Calculated properties

According to VASP (RPBE), a slab of platinum on palladium (111) subjected to −1 percent strain has a minimum exchange energy with the second layer of 0.02 eV, a ΔE(OH) − ΔE_scaling(OH) of 0.31 eV, a η_ORR of 0.550 V and a hydrogen overpotential of 0.21 V.

According to our DFT code (PBE), the Pd₃Sn/Pd(111) slab strained by −2% and held at 285 °C has a minimum exchange energy with the second layer of 0.08 eV, an adsorption energy (ΔE_ads) for CO of -1.62 eV, a metal–CO stretching frequency for on-top CO of 432 cm^-1 and a ν_C–O (on-top CO) of 2060 cm^-1.

According to our DFT code (PBE), Os₃Ir on Ru(0001) at 300 °C and 100 Pa has a minimum exchange energy with the second layer of -0.25 eV, an activation barrier for the O + H reaction of 1.66 eV, an OH + H reaction barrier of 0.72 eV and a log10 of the cleaning time in s of 1.92.

According to our DFT code (PBE), the Pd₃Au/Re(0001) slab strained by −2% and held at 180 °C has a minimum exchange energy with the second layer of 1.23 eV, an adsorption energy (ΔE_ads) for CO of -1.11 eV, a metal–CO stretching frequency for on-top CO of 393 cm^-1 and a ν_C–O (on-top CO) of 2052 cm^-1.